First-principles data

- CuHgAl4 (P4/mmm): r²SCAN cell volume V 106.4 Å³, number of formula units Z 1, volume per atom 17.74 Å³
- Sn2Si3CGe4 (R3m): GGA-PBE cell volume V (hexagonal axes) 668.5 Å³, number of atoms in the cell 30
- Ba2Ag6AuZn (C2/m): r²SCAN cell volume V 505.8 Å³, number of atoms in the cell 20
- V2Pd (Fmmm): MACE-MPA-0 (machine-learned potential) cell volume V 169.5 Å³, number of formula units Z 4